{"compound": "Zr5Si", "space_group": "Cmmm", "method": "r2SCAN meta-GGA", "spectral extent of optical hyperbolicity [eV]": 0.00, "avg. Im ε_inter for λ from 800 to 2500 nm": 43}
{"compound": "In2Zn9La", "space_group": "R-3m", "method": "r2SCAN meta-GGA", "spectral extent of optical hyperbolicity [eV]": 0.00, "avg. Im ε_inter for λ from 800 to 2500 nm": 90}
{"compound": "InPtCa4", "space_group": "C2/c", "method": "r2SCAN meta-GGA", "spectral extent of optical hyperbolicity [eV]": 0.00, "avg. Im ε_inter for λ from 800 to 2500 nm": 36}
{"compound": "Ga2RhNi", "space_group": "P4/mmm", "method": "r2SCAN meta-GGA", "spectral extent of optical hyperbolicity [eV]": 0.00, "avg. Im ε_inter for λ from 800 to 2500 nm": 28}
{"compound": "GaIr2RhSc4", "space_group": "R-3m", "method": "r2SCAN meta-GGA", "spectral extent of optical hyperbolicity [eV]": 0.00, "avg. Im ε_inter for λ from 800 to 2500 nm": 50}
{"compound": "Ni9MoGe2", "space_group": "P4/mmm", "method": "r2SCAN meta-GGA", "spectral extent of optical hyperbolicity [eV]": 0.00, "avg. Im ε_inter for λ from 800 to 2500 nm": 56}
{"compound": "Sn3In2Ba", "space_group": "C2/m", "method": "r2SCAN meta-GGA", "spectral extent of optical hyperbolicity [eV]": 0.00, "avg. Im ε_inter for λ from 800 to 2500 nm": 62}
{"compound": "Al2Pd5Mg", "space_group": "Pbam", "method": "r2SCAN meta-GGA", "spectral extent of optical hyperbolicity [eV]": 0.00, "avg. Im ε_inter for λ from 800 to 2500 nm": 53}
{"compound": "Ga3Pd2Ca", "space_group": "P6/mmm", "method": "r2SCAN meta-GGA", "spectral extent of optical hyperbolicity [eV]": 0.00, "avg. Im ε_inter for λ from 800 to 2500 nm": 32}
{"compound": "AuScLa", "space_group": "P4/nmm", "method": "r2SCAN meta-GGA", "spectral extent of optical hyperbolicity [eV]": 0.00, "avg. Im ε_inter for λ from 800 to 2500 nm": 22}
{"compound": "GaAg3Ca4", "space_group": "Pmm2", "method": "r2SCAN meta-GGA", "spectral extent of optical hyperbolicity [eV]": 0.00, "avg. Im ε_inter for λ from 800 to 2500 nm": 35}
{"compound": "PdTaZr2", "space_group": "P4/mmm", "method": "r2SCAN meta-GGA", "spectral extent of optical hyperbolicity [eV]": 0.00, "avg. Im ε_inter for λ from 800 to 2500 nm": 47}
{"compound": "Y6SbTe3Se2", "space_group": "C2/m", "method": "r2SCAN+rVV10", "spectral extent of optical hyperbolicity [eV]": 0.27, "avg. Im ε_inter for λ from 800 to 2500 nm": 17}
{"compound": "Al9Ag4Sc11", "space_group": "Cmmm", "method": "r2SCAN meta-GGA", "spectral extent of optical hyperbolicity [eV]": 0.00, "avg. Im ε_inter for λ from 800 to 2500 nm": 35}
{"compound": "Ga2ZnMg6", "space_group": "C2/m", "method": "r2SCAN meta-GGA", "spectral extent of optical hyperbolicity [eV]": 0.00, "avg. Im ε_inter for λ from 800 to 2500 nm": 67}
{"compound": "Sn2AuCa3", "space_group": "P4/mmm", "method": "r2SCAN meta-GGA", "spectral extent of optical hyperbolicity [eV]": 0.00, "avg. Im ε_inter for λ from 800 to 2500 nm": 24}
{"compound": "In5PtRh4", "space_group": "P4/mmm", "method": "r2SCAN meta-GGA", "spectral extent of optical hyperbolicity [eV]": 0.00, "avg. Im ε_inter for λ from 800 to 2500 nm": 25}
{"compound": "Ga4Ag4Cu", "space_group": "I4/mmm", "method": "r2SCAN meta-GGA", "spectral extent of optical hyperbolicity [eV]": 0.00, "avg. Im ε_inter for λ from 800 to 2500 nm": 56}
{"compound": "MgPd3As", "space_group": "C2/m", "method": "r2SCAN meta-GGA", "spectral extent of optical hyperbolicity [eV]": 0.00, "avg. Im ε_inter for λ from 800 to 2500 nm": 41}
{"compound": "WNb4Ta4", "space_group": "I4/mmm", "method": "r2SCAN meta-GGA", "spectral extent of optical hyperbolicity [eV]": 0.00, "avg. Im ε_inter for λ from 800 to 2500 nm": 31}
{"compound": "RuY2Si", "space_group": "P21/m", "method": "r2SCAN meta-GGA", "spectral extent of optical hyperbolicity [eV]": 0.00, "avg. Im ε_inter for λ from 800 to 2500 nm": 43}
{"compound": "Ca2Pd4GaSb3", "space_group": "P-4m2", "method": "r2SCAN meta-GGA", "spectral extent of optical hyperbolicity [eV]": 0.00, "avg. Im ε_inter for λ from 800 to 2500 nm": 27}
{"compound": "In3CuPd2", "space_group": "P4/mmm", "method": "r2SCAN meta-GGA", "spectral extent of optical hyperbolicity [eV]": 0.00, "avg. Im ε_inter for λ from 800 to 2500 nm": 37}
{"compound": "In6La5Ba", "space_group": "P2/m", "method": "r2SCAN meta-GGA", "spectral extent of optical hyperbolicity [eV]": 0.00, "avg. Im ε_inter for λ from 800 to 2500 nm": 36}
{"compound": "Zn3Ag2La3", "space_group": "Cmcm", "method": "r2SCAN meta-GGA", "spectral extent of optical hyperbolicity [eV]": 0.00, "avg. Im ε_inter for λ from 800 to 2500 nm": 51}
{"compound": "AuAgPt2Mg4", "space_group": "R-3m", "method": "r2SCAN meta-GGA", "spectral extent of optical hyperbolicity [eV]": 0.00, "avg. Im ε_inter for λ from 800 to 2500 nm": 33}
{"compound": "In2Pt2La", "space_group": "I4/mmm", "method": "r2SCAN meta-GGA", "spectral extent of optical hyperbolicity [eV]": 0.00, "avg. Im ε_inter for λ from 800 to 2500 nm": 28}
{"compound": "Cu2Mg2CaGe2", "space_group": "R-3m", "method": "r2SCAN meta-GGA", "spectral extent of optical hyperbolicity [eV]": 0.12, "avg. Im ε_inter for λ from 800 to 2500 nm": 4.2}
{"compound": "Ag4SeF3", "space_group": "I4/mmm", "method": "r2SCAN meta-GGA", "spectral extent of optical hyperbolicity [eV]": 0.30, "avg. Im ε_inter for λ from 800 to 2500 nm": 2.5}
{"compound": "Sr2Pd4GeSi3", "space_group": "P-4m2", "method": "r2SCAN meta-GGA", "spectral extent of optical hyperbolicity [eV]": 0.00, "avg. Im ε_inter for λ from 800 to 2500 nm": 39}
{"compound": "Al3ZnCu4La2", "space_group": "P-4m2", "method": "r2SCAN meta-GGA", "spectral extent of optical hyperbolicity [eV]": 0.00, "avg. Im ε_inter for λ from 800 to 2500 nm": 39}
{"compound": "AgHf3C", "space_group": "Cmcm", "method": "r2SCAN meta-GGA", "spectral extent of optical hyperbolicity [eV]": 0.00, "avg. Im ε_inter for λ from 800 to 2500 nm": 31}